Computed values

Compound; Space group; Functional; Result
monoclinic Pb8S3Se5; Pm; DFT-PBEsol; unit cell volume (16 atoms) 439.0 Å³
orthorhombic LuNiIn2; Cmcm; DFT-PBEsol; "unit cell volume 311.1 Å³; number of formula units Z 4; volume per atom 19.45 Å³"
trigonal YScAlN3; P3m1; DFT (r2SCAN); volume of the conventional unit cell (Z = 1) 68.40 Å³
orthorhombic Na2PdSb2; Cmcm; DFT (LDA); "cell volume 483.2 Å³; number of formula units Z 4"